Simulation summary

1. tetragonal CaCrO4 (I41/a), temperature: 300 K: r2SCAN meta-GGA phonon thermal conductivity 3.5 W/(m·K), lattice thermal conductivity κ_l in the absence of isotopic disorder 3.5 W/(m·K), lattice thermal conductivity at a crystallite size of 100 nm 3.0 W/(m·K), lattice thermal diffusivity α_L 1.4 mm²/s, C_V 2.46 MJ/(m³ K), anharmonic phonon linewidth as a percentage of phonon frequency (weighted by heat capacity) 2.5
2. B2 TiCo (Pm-3m), temperature: 600 K: r2SCAN meta-GGA (remark: metallic, and in good metals electrons carry most of the heat; the lattice part leaves out scattering by electrons, so may be too high) phonon thermal conductivity 26 W/(m·K), lattice thermal conductivity κ_l in the absence of isotopic disorder 28 W/(m·K), lattice thermal conductivity at a crystallite size of 100 nm 21 W/(m·K), lattice thermal diffusivity α_L 8.7 mm²/s, C_V 3.04 MJ/(m³ K), anharmonic phonon linewidth as a percentage of phonon frequency (weighted by heat capacity) 0.49
3. Li4P2O7 (P-1), at 300 K: r2SCAN meta-GGA phonon thermal conductivity 5.7 W/(m·K), lattice thermal conductivity κ_l in the absence of isotopic disorder 5.7 W/(m·K), lattice thermal conductivity at a crystallite size of 100 nm 3.6 W/(m·K), lattice thermal diffusivity α_L 2.3 mm²/s, C_V 2.44 MJ/(m³ K), anharmonic phonon linewidth as a percentage of phonon frequency (weighted by heat capacity) 2.8
4. orthorhombic RhVO4 (Cmcm), temperature: 300 K: r2SCAN meta-GGA lattice thermal conductivity along the a axis 30 W/(m·K), lattice thermal conductivity along the b axis 29 W/(m·K), LTC along the c-axis 44 W/(m·K)
5. monoclinic LaSnF7 (P21/c), temperature: 300 K: r2SCAN meta-GGA lattice thermal conductivity along the a axis 1.6 W/(m·K), lattice thermal conductivity along the b axis 1.8 W/(m·K), LTC along the c-axis 1.8 W/(m·K)
6. olivine-type MgCoSiO4, temperature: 300 K: r²SCAN+U phonon thermal conductivity 8.2 W/(m·K), lattice thermal conductivity κ_l in the absence of isotopic disorder 8.2 W/(m·K), lattice thermal conductivity at a crystallite size of 100 nm 5.5 W/(m·K), lattice thermal diffusivity α_L 3.0 mm²/s, C_V 2.75 MJ/(m³ K), anharmonic phonon linewidth as a percentage of phonon frequency (weighted by heat capacity) 1.6
7. monoclinic CrCl3, temperature: 300 K: r²SCAN+U+rVV10 lattice thermal conductivity along the a axis 12 W/(m·K), lattice thermal conductivity along the b axis 11 W/(m·K), LTC along the c-axis 2.4 W/(m·K)
8. BaSr3S4 (Cmmm), at 600 K: r²SCAN+rVV10 lattice thermal conductivity along the a axis 3.2 W/(m·K), lattice thermal conductivity along the b axis 3.0 W/(m·K), LTC along the c-axis 3.7 W/(m·K)